According to DFT-PBEsol, Nb5Pt [Cmmm] has a ΔHf of -0.25 eV/atom.
According to DFT-r2SCAN, CaYInTe3 [P3m1, #156] has a ΔHf of -1.38 eV/atom.
At the DFT-PBEsol level, Al8P5As3 [Cm, #8] shows a ΔHf of -0.52 eV/atom.
According to r2SCAN+rVV10, Ag3BiSe4 [I-42m, #121] has a ΔHf of -0.07 eV/atom.
At the DFT-r2SCAN level, Mg8AuAl2 [Immm, #71] shows a ΔHf of -0.12 eV/atom.
At the DFT-r2SCAN level, FeIr3Ga2 [P4/mmm] (remark: doubtful: it includes the strain energy of another functional's geometry) shows a ΔHf of -0.37 eV/atom.
According to SOGGA, AgRuGa [Pmmm, #47] has a ΔHf of 0.19 eV/atom.
According to DFT-r2SCAN, Na3Hg2PdO6 [C2/m, #12] has a ΔHf of -0.91 eV/atom.
At the DFT-HSE06 level, Ir4Pt4Cu5Ni [P1, #1] (remark: doubtful: it includes the strain energy of another functional's geometry) shows a ΔHf of 0.04 eV/atom.
According to optB88-vdW, C14 TiCr2 has a ΔHf of -0.09 eV/atom.
According to vdW-DF3-opt2, YB4 [P4/mbm, #127] has a ΔHf of -0.63 eV/atom. Experimentally, YB4 (P4/mbm) has a formation enthalpy of -261.7 kJ/mol (UB4 type, 298 K, reaction calorimetry with Pt).
At the DFT-r2SCAN level, Ca3Cr3N5 [P-1] shows a ΔHf of -0.91 eV/atom.
At the r2SCAN+rVV10 level, La3BiN [Pm-3m, #221] shows a ΔHf of -1.18 eV/atom.
At the DFT-r2SCAN level, Pt2Cu [P63/mmc, #194] shows a ΔHf of -0.12 eV/atom.
At the DFT-r2SCAN level, Ba2CaCu2HgO6 [P4/mmm, #123] shows a ΔHf of -1.89 eV/atom.
According to DFT-r2SCAN, Ta4Ge2C [Pbam] has a ΔHf of -0.45 eV/atom.
According to DFT-r2SCAN, LaNiB4 [I4/mmm, #139] has a ΔHf of -0.56 eV/atom.
According to r2SCAN+rVV10, Ca4BiSbO [I4mm, #107] has a ΔHf of -1.82 eV/atom.
At the DFT-r2SCAN level, WPt5Zn4 [P4/mmm, #123] shows a ΔHf of -0.54 eV/atom.
At the r2SCAN+U level, Mg2TaVO6 [P21/m, #11] shows a ΔHf of -2.93 eV/atom.
According to DFT-r2SCAN, Eu6CrSi2S14 [P3] has a ΔHf of -1.66 eV/atom.
According to MACE-MPA-0+D3(BJ) (machine-learned potential), In2Ga2AlP5 [Imm2, #44] has a ΔHf of -0.34 eV/atom.
According to DFT-HSE06, Zr3Ti3Sn2 [P-6m2, #187] ((1,1) superlattice) (remark: doubtful: it includes the strain energy of another functional's geometry) has a ΔHf of -0.29 eV/atom.
According to r2SCAN+rVV10, Po2Se3 [C2/m, #12] has a ΔHf of -0.05 eV/atom.
At the DFT-r2SCAN level, Fe2GeS4 [Pnma] shows a ΔHf of -0.46 eV/atom.
According to DFT-r2SCAN, NbRuB [Pmma, #51] has a ΔHf of -0.63 eV/atom.
According to DFT-r2SCAN, Nb5GaSb2 [I4/mcm, #140] has a ΔHf of -0.39 eV/atom.
According to optB86b-vdW, MoF5 [C2/m, #12] has a ΔHf of -2.55 eV/atom. As measured, it has a formation enthalpy of -1385 kJ/mol.
At the DFT-r2SCAN level, NbPt5Zn [P4/mmm, #123] shows a ΔHf of -0.59 eV/atom.
According to DFT-r2SCAN, MgMoO4·H2O [P-1, #2] has a ΔHf of -2.02 eV/atom.
At the DFT-r2SCAN level, Cs8AlO4 [I-42m, #121] shows a ΔHf of -1.35 eV/atom.
At the TM level, CuNiIn3 [P3m1] shows a ΔHf of -0.12 eV/atom.